## cubic CuTe2 (Pa-3)
PBEsol+SOC results
critical temperature for superconductivity with Coulomb parameter μ* = 0.10: 1.2 K
critical temperature for superconductivity with Coulomb parameter μ* = 0.16: 0.33 K

## hexagonal Li2IrSi3 (P6_3/mmc)
PBEsol+SOC results
critical temperature for superconductivity with Coulomb parameter μ* = 0.10: 3.0 K
critical temperature for superconductivity with Coulomb parameter μ* = 0.16: 0.87 K

## hexagonal Zr5CSb3 (P6_3/mcm)
r2SCAN results
critical temperature for superconductivity with Coulomb parameter μ* = 0.10: 6.7 K
critical temperature for superconductivity with Coulomb parameter μ* = 0.16: 3.5 K

## krutaite (CuSe2)
r2SCAN results
critical temperature for superconductivity with Coulomb parameter μ* = 0.10: 3.0 K
critical temperature for superconductivity with Coulomb parameter μ* = 0.16: 1.3 K

## orthorhombic Ca2PdPt2 (Immm)
r2SCAN results
critical temperature for superconductivity with Coulomb parameter μ* = 0.10: 0.00 K
critical temperature for superconductivity with Coulomb parameter μ* = 0.16: 0.00 K

## tetragonal LaMgZn2In (I-4m2)
r2SCAN results
critical temperature for superconductivity with Coulomb parameter μ* = 0.10: 0.28 K
critical temperature for superconductivity with Coulomb parameter μ* = 0.16: 0.00 K

## Ni2In3 (P-3m1)
r2SCAN results
critical temperature for superconductivity with Coulomb parameter μ* = 0.10: 0.00 K
critical temperature for superconductivity with Coulomb parameter μ* = 0.16: 0.00 K

## tetragonal YCu2Ge2 (I4/mmm)
r2SCAN results
critical temperature for superconductivity with Coulomb parameter μ* = 0.10: 0.00 K
critical temperature for superconductivity with Coulomb parameter μ* = 0.16: 0.00 K